Computed values

crystal & space group & expt. & functional & room-temperature resistivity [μΩ cm] \\
\hline
tantalum carbide & R-3m, #166 & TaC (fcc, Fm-3m): resistivity 30 μΩ cm (pyrolytic deposit) & GGA-PBEsol & 42.4 \\